Calculated properties

Within r2SCAN, Zr6Zn5In (space group Immm) is found to have a real part of the dielectric constant at a wavelength of 633 nm of 4.4 and an imaginary part of the dielectric function at 633 nm of 26.
ordered Ba₀.₅Sr₀.₅Te (space group No. 166) was studied in r2SCAN+rVV10, where its formation energy relative to the convex hull equals 7 meV/atom, its E_coh per atom equals 4.36 eV atom⁻¹, its crystal density equals 4.98 g/cm³ and its formation enthalpy with spin-orbit coupling equals -2.063 eV atom⁻¹.
Within r2SCAN, Fe₂NiSi (space group No. 216) is found to have a σ_abs/V for a small spherical nanoparticle in water at λ = 400–700 nm of 16 μm²/μm³ and a σ_abs/V for a small spherical nanoparticle in water at λ = 700–1350 nm of 7.0 μm²/μm³.
Ca₂Au₃Zn₄Al (space group No. 115) was studied in r2SCAN, where its V_zz at the Ca nucleus equals 1.65 ×10²¹ V/m², its calcium electric field gradient (EFG) asymmetry parameter equals 0.13, its magnitude of e²qQ/h at the Ca site equals 1.63 MHz, its highest Ca NQR frequency equals 0.349 MHz, its V_zz at the Al nucleus equals -1.12 ×10²¹ V/m² and its aluminum electric field gradient (EFG) asymmetry parameter equals 0.00.
Within r2SCAN, La₃YO₆ (space group No. 148) is found to have an E_f of -3.73 eV atom⁻¹.
Mn2Rh9Pd (space group P4/mmm) was studied in r2SCAN, where its Mn 3d partial density of states at the Fermi level per eV per Mn atom equals 0.64, its Rh 4d partial density of states at the Fermi level per eV per Rh atom equals 1.27 and its Pd 4d partial density of states at the Fermi level per eV per Pd atom equals 0.68.
Sn_Zn (site 1 of 2) in CaNi₂Zn₃ (space group No. 191) (11.1% Sn doping) was studied in r2SCAN, where its cell length a equals 9.011 Å, its c-axis lattice parameter equals 4.065 Å, its average distance from the dopant site to its 8 nearest neighbors equals 2.718 Å and its relative change in volume per atom equals 3.126 %.
Hf₃TaPd₂ (space group No. 99) (using the Hf₃ZrPd₂ cell parameters) was studied in HSE06, where its computed electronic band gap equals 0.00 eV.
Within r2SCAN, Mn₃N (space group No. 38) is found to have a bulk elastic modulus of 102 GPa.
Ag₄ZnF₇ (space group No. 12) was studied in HSE06, where its computed spin-resolved band gap (one channel) equals 2.82 eV.
Within r2SCAN+rVV10, Sb₃SeS₃ (space group No. 2) is found to have a second-order elastic constant C11 of 42.3 GPa, a second-order elastic constant C12 of 6.2 GPa, a second-order elastic constant C13 of 4.8 GPa, a second-order elastic constant C22 of 29.8 GPa, a second-order elastic constant C23 of 15.9 GPa and a second-order elastic constant C33 of 31.3 GPa.
Within HSE06 + SOC, an InₓGa₁₋ₓAs (x = 0.4375)/InₓAl₁₋ₓAs (x = 0.375) heterostructure grown on InP(001) is found to have a CBO (In₀.₃₇₅Al₀.₆₂₅As − In₀.₄₃₇₅Ga₀.₅₆₂₅As) of 0.671 eV, a VBO (In₀.₄₃₇₅Ga₀.₅₆₂₅As − In₀.₃₇₅Al₀.₆₂₅As) of 0.313 eV, a computed band gap of In₀.₄₃₇₅Ga₀.₅₆₂₅As of 0.627 eV and a computed band gap of In₀.₃₇₅Al₀.₆₂₅As of 1.611 eV.
Within r2SCAN, Cs3K2YF9 (space group P-3m1) is found to have a V_zz at the K nucleus of -0.77 ×10²¹ V/m², a potassium electric field gradient (EFG) asymmetry parameter of 0.00, a magnitude of e²qQ/h at the K site of 1.12 MHz, a highest K NQR frequency of 0.561 MHz, a V_zz at the Y nucleus of -0.91 ×10²¹ V/m² and an yttrium electric field gradient (EFG) asymmetry parameter of 0.00.
PdTe (space group R-3m) was studied in r2SCAN+rVV10, where its computed electronic band gap equals 0.00 eV. In experiments on PdTe (NiAs type, P63/mmc), the band gap is 0 eV (a metal, no gap).
Ca2PdZn2 (space group Immm) was studied in r2SCAN, where its rms Fermi velocity equals 0.56 ×10⁶ m/s, its Allen–Dynes logarithmically averaged phonon energy equals 11 meV, its coupling-weighted RMS phonon energy equals 15 meV, its λ⟨ω²⟩ equals 91 meV², its phonon energy at 50% of the integrated e-ph coupling strength λ equals 12 meV and its maximum phonon energy equals 28 meV.
Within r2SCAN+rVV10, TlSrLaBr₆ (space group No. 163) is found to have a La–Br nearest-neighbor distance of 2.95 Å, a Sr–Br nearest-neighbor distance of 3.04 Å and a Tl–Br nearest-neighbor distance of 3.29 Å.
Within r2SCAN+U, Sr₂CoGe₂O₇ (space group No. 113) is found to have a K/μ of 2.43, a longitudinal acoustic velocity of 5.36 km s⁻¹, a shear wave velocity of 2.76 km s⁻¹, a v_m of 3.09 km s⁻¹, a Debye temperature θ_D of 375 K and a minimum phonon thermal conductivity of 1.0 W/m·K.
Bi₃ScS₆ (space group No. 11) (evaluated at temperature T = 300 K) was studied in r2SCAN+rVV10, where its intragrain lattice thermal conductivity along a for a grain size of 100 nm equals 0.49 W/m·K, its lattice thermal conductivity κ_L of an individual 100 nm crystallite along the b axis equals 1.2 W/m·K and its lattice thermal conductivity along the c axis within a single 100 nm grain equals 0.63 W/m·K.
BaAg₂SiSe₂S₂ (space group No. 5) was studied in r2SCAN+rVV10, where its phonon cut-off frequency ν_max equals 541 cm-1, its highest Γ-point LO phonon wavenumber equals 541 cm-1, its average phonon frequency ⟨ω⟩ equals 169 cm-1, its Debye temperature from the mean phonon frequency equals 325 K, its maximum phonon gap equals 92 cm-1 and its ZPVE equals 31.5 meV/atom.
Within r2SCAN+rVV10 with HSE06 band edges, F on O's site in O1-NiO2 (space group P-3m1) (in equilibrium with the phases into which the crystal would decompose) is found to have a formation energy with the Fermi level at midgap of 0.91 eV.
Within r2SCAN, ScNi₇ (space group No. 187) is found to have a worst-axis ρ_0λ of 13.5 ×10⁻¹⁶ Ω m² and a transport spin polarisation of 21 %.
double hexagonal close-packed La was studied in r2SCAN+rVV10, where its E_f equals 0.00 eV atom⁻¹.
Within r2SCAN+U, Mn3GeO6 (space group R3) is found to have a saturation magnetic polarisation J_s of 0.34 T.
Ag₃AuIn (space group No. 62) was studied in r2SCAN, where its number of electrons in occupied 5p states per In atom equals 2.5 and its centroid of the occupied In 5p PDOS (E_F = 0) equals -3.66 eV.
Within r2SCAN, Ti4GeSi7 (space group P-1) is found to have a density of states at the Fermi level of 0.23 per eV per atom.
Cd3TeS2 (space group Fdd2) was studied in r2SCAN+rVV10, where its formation energy relative to the convex hull equals 23 meV/atom, its E_coh per atom equals 2.78 eV atom⁻¹, its crystal density equals 5.25 g/cm³ and its formation enthalpy with spin-orbit coupling equals -0.669 eV atom⁻¹.
Within r2SCAN, Ca5In2 (space group Ibam) is found to have a Ca 3d partial density of states at the Fermi level per eV per Ca atom of 0.16, an In 5s partial density of states at the Fermi level per eV per In atom of 0.002 and an In 5p partial density of states at the Fermi level per eV per In atom of 0.47.
Ca₂B₈O₁₃(OH)₂ (space group No. 2) was studied in r2SCAN, where its computed minimum direct energy gap equals 6.29 eV.
Within PBEsol, Bi_Si (3-fold site) in Ba₂Si (space group No. 157) (site fraction 1/9) is found to have a computed E_LUMO − E_HOMO of 0.000 eV.
Within r2SCAN with HSE06 band edges, Fe_Nb in fergusonite YNbO₄ (space group No. 15) is found to have a (-3/-2) charge transition level above the VBM of 4.71 eV.
Within r2SCAN + SOC, electron transport in SrYAgTe₂Se (space group No. 63) (remark: The undoped crystal's own electrons and holes change the coefficient by 10 μV/K or more up to 10¹⁸ per cm³ at 900 K, and the second set's often at heavier doping and lower temperature too. Those values hang on the gap, and on giving electrons and holes the same relaxation time. r2SCAN usually makes a gap too narrow. HSE06 gives these bands a gap of 1.37 eV) is found to have a Seebeck coefficient S at T = 600 K and doping concentration 1e+18 cm⁻³ of -532 μV K⁻¹, a Seebeck coefficient S at T = 600 K and doping concentration 1e+19 cm⁻³ of -336 μV K⁻¹, a Seebeck coefficient S at T = 600 K and doping concentration 1e+20 cm⁻³ of -159 μV K⁻¹ and a Seebeck coefficient S at T = 600 K and doping concentration 1e+21 cm⁻³ of -54 μV K⁻¹.
Within r2SCAN, YSnGe (space group Cmcm) is found to have a second-order elastic constant C11 of 138 GPa, a second-order elastic constant C12 of 47.7 GPa, a second-order elastic constant C13 of 58.0 GPa, a second-order elastic constant C22 of 85.9 GPa, a second-order elastic constant C23 of 41.7 GPa and a second-order elastic constant C33 of 142 GPa.